r2SCAN, quasi-harmonic to first order, at constant pressure, with the electrons' part, if any run on delafossite CuScO2 (R-3m) finished: C_P (r²SCAN, T = 300 K) = 78.8 J/(mol K)
r2SCAN run on Nb6BiSb (Pm-3, cubic) finished: energy above hull (E_hull) = 3 meV per atom, cohesive energy (E_coh) = 5.63 eV per atom, DOS(E_F) = 0.32 per eV per atom, unrenormalised electronic heat capacity coefficient = 6.08 mJ/(mol K²), density ρ = 9.81 g cm⁻³, energy of formation including the spin-orbit interaction = -0.184 eV per atom